When LaPdSi (P6_3/mmc, No. 194) is calculated with PET-OMat-S (machine-learned potential), the volume of the unit cell (Z = 2) is 135.6 Å³ and the volume per atom is 22.60 Å³. We ran r2SCAN meta-GGA on NiIr5 (Cmmm, No. 65) and found that its cell volume is 165.5 Å³ and its number of formula units Z is 2.